First-principles data

Sc4NiN3 (space group Cmcm, #63) by r²SCAN -> magnetic moment 0.0 μ_B/atom